- RhRuF6 [P312]: r2SCAN electron density-of-states effective mass 17 m_e, 300 K effective density of conduction-band states NC 1.8e+21 cm^-3, gap to the next-higher conduction band in the same spin channel 0.04 eV, hole effective mass mh* 5.8 m_e, hole DOS mass mdh 11 m_e, valence-band effective DOS at 300 K 9.3e+20 cm^-3
- SrSb2O4 [C2/m]: r2SCAN + spin-orbit coupling bandgap (r2SCAN, SOC included) 3.32 eV
- Ga3Pd4Sc (01-12) surface [R3]: r2SCAN surface energy 1.47 J/m2
- GaZn2AgO4 [I-42m], Zn monovacancy, in equilibrium with the phases into which the crystal would decompose: r2SCAN with HSE06 band edges formation energy in the -2 charge state with the Fermi level at the valence band maximum 4.84 eV
- AuCa3Ge3 [C2/m]: r2SCAN magnetic moment per atom 0.00 Bohr magnetons per atom
- Tl3MnIn3Br8 [R-3m]: r2SCAN+U+rVV10 Mn–Br nearest-neighbor distance 2.73 Å, In–Br nearest-neighbor distance 3.24 Å, Tl–Br nearest-neighbor distance 3.27 Å
- Ta2Ni21B6 [Fm-3m], dilute As solute: r2SCAN (remark: it replaces Ta) enthalpy of solution at saturation -0.07 eV, ΔV on adding the solute -1.1 Å³ per solute atom
- YbPdIn2 [Cmcm]: r2SCAN 5s orbital population per In atom (occupied states) 1.0, centroid of the occupied In 5s PDOS (EF = 0) -5.99 eV, 5p orbital population per In atom (occupied states) 2.1, centroid of the occupied In 5p PDOS (EF = 0) -2.83 eV
- GeAs homobilayer: r2SCAN+rVV10 (remark: this method failed a lab check: normal stiffness) normal stiffness 33.9 GPa/nm
- silicon diselenide [I-42d]: r2SCAN calculated electronic band gap 2.86 eV [experiment: SiSe2 (phase not stated): band gap 2.4 eV]
- MoCs2O2S2 [C2/c]: r2SCAN+rVV10 shear modulus of elasticity 8.0 GPa, E-modulus 21.0 GPa, lateral contraction ratio ν 0.32, calculated density 3.95 g/cm³, bulk modulus 17.6 GPa, universal anisotropic index 1.5
- Cs3TlCe2S6 [C2/m]: r2SCAN+rVV10 shifted to the HSE06 gap long-wavelength index of refraction 2.40, high-frequency relative permittivity 5.77, refractive index at 589 nm 2.63, long-wavelength Δn 0.344, birefringence at 589 nm 0.496, direct optical absorption onset E_onset at 1 μm⁻¹ 1.61 eV